r2SCAN run on barium hydroxide iodide in #160 finished: piezoelectric coefficient e33 along the direction of its maximum = 0.29 C/m2, piezoelectric d coefficient for hydrostatic loading = 1.8 pC/N, maximum thickness-mode coupling k_t² for longitudinal bulk acoustic waves = 3.7 %, minimum principal strain per unit electric field along the polar axis = -2.0 pC/N, largest thin-film transverse piezoelectric coefficient e31,f = 0.48 C/m2
r2SCAN run on Pd₃Sc₂Sn₃ in #193 finished: magnetization M = 0.0 μB/atom
r²SCAN+rVV10 run on CaF₆Po in #148 finished: crystallographic density Dx = 4.58 g cm⁻³, cohesive energy per atom = 4.29 eV per atom
r2SCAN run on Rh2InAl in Fm-3m finished: crystallographic density Dx = 9.67 g cm⁻³, cohesive energy per atom = 4.97 eV per atom, density of states at the Fermi level = 0.398 per eV per atom
r2SCAN run on O₂PrTeY in #129 finished: crystallographic density Dx = 6.29 g cm⁻³, formation energy with respect to competing phases = 12 meV per atom
r²SCAN+rVV10 run on CaI₃Rb in #148 finished: magnetization M = 0.0 μB/atom
band alignment in G0W0 (on r²SCAN's bands) run on MgInIO6 in P42nm, (110) surface finished: surface G₀W₀ ionisation potential (IP) = 9.84 eV, G0W0 electron affinity of the most stable surface = 6.23 eV
r²SCAN+U run on Co₂O₅S in #141 finished: largest altermagnetic splitting between spin-up and spin-down bands = 0.22 eV, mean altermagnetic band splitting = 0.048 eV, energy of the lowest non-altermagnetic order relative to the lowest altermagnetic order = 0.8 meV per magnetic atom
HSE06@PBE run on hexagonal LiO in P63/mmc, (11-20) surface, 6.3 Å film finished: surface ionization energy = 5.7 eV
rev-vdW-DF2 run on C15 W₂Zr, +1% biaxial strain in the (110) plane finished: near-Fermi-level density of states (DOS, window half-width ≈ 0.2 eV) = 0.466 states/eV per atom
r2SCAN run on AuGeSc in #186 finished: crystallographic density Dx = 9.33 g cm⁻³, formation energy with respect to competing phases = -51 meV per atom, cohesive energy per atom = 4.56 eV per atom, density of states at the Fermi level = 0.14 per eV per atom
r²SCAN+rVV10 run on CuLa₄Te₈ in #6 finished: crystallographic density Dx = 6.45 g cm⁻³, formation energy with respect to competing phases = 34 meV per atom, cohesive energy per atom = 4.64 eV per atom, density of states at the Fermi level = 0.07 per eV per atom